* CoCrH6 [R-3]: GGA-PBEsol max. atomic spin moment ms 2.714 μB
* trigonal LaCuS2 [P3m1], +0.75% shear, axes [0001] and [1-100]: HISS lowest q = 0 optical phonon frequency ν_opt (minus sign if imaginary) 29.04 cm^-1